formula	symmetry	theory	conventional cell volume [Å³]	number of atoms in the cell
SrTaTe₃	P6₃/mmc	PET-OMat-S (machine-learned potential)	320.2	10